Compound & Symmetry & Method & Result \\
\hline
3R-InAgO$_{2}$ & - & DFT-PBE & cell volume (hexagonal axes) 187.0 Å³; number of formula units Z 3; volume per atom 15.58 Å³ \\
Fe2CoGa & F-43m & DFT-HSE06 & unit-cell volume (Z = 4) 203.6 Å³; volume per atom 12.73 Å³ \\
intermetallic La$_{2}$Pd$_{6}$Cu$_{3}$Al$_{8}$ & R$\bar{3}$m, no. 166 & DFT-PBE & conventional cell volume (hexagonal axes) 945.1 Å³; number of formula units Z 3 \\
MoWO$_{5}$ (molybdenum tungsten oxide) & I4mm, no. 107 & DFT-r2SCAN & cell volume V 246.3 Å³; number of formula units Z 2 \\
Dy$_{2}$TeS$_{2}$ & Pnma, no. 62 & DFT-HSE06 & cell volume V (Z = 4) 489.4 Å³ \\
Mn2NH & P4/mmm & DFT-r2SCAN & unit cell volume (Z = 1) 34.56 Å³; volume per atom 8.640 Å³ \\
HgZn$_{4}$Se$_{2}$Te$_{3}$ & R3m, no. 160 & SevenNet-0 (machine-learned potential) & unit cell volume (hexagonal axes) 849.1 Å³; number of formula units Z 3; volume per atom 28.30 Å³ \\
Cu4O3 & I41/amd & DFT-r2SCAN & cell volume V 331.0 Å³; number of formula units Z 4; volume per atom 11.82 Å³ \\